[vdW-DF-cx] MgHg7S4Se4 in P3m1, no. 156, (11-20) biaxial strain, ε∥ = +2.4%, ε⊥ = 0: calculated bandgap = 0.00 eV
[hybrid DFT (HSE06)] Bi3O3S in R-3, no. 148: calculated bandgap = 0.00 eV
[hybrid DFT (HSE06)] beta-CsBiS2 in P2_1/c, no. 14: calculated bandgap = 2.34 eV; vs experiment: band gap = 1.43 eV (β, CsSbS2 type)
[hybrid DFT (HSE06)] barium gold nitride (Ba6Au2N) in P2_1/c, no. 14: calculated bandgap = 0.00 eV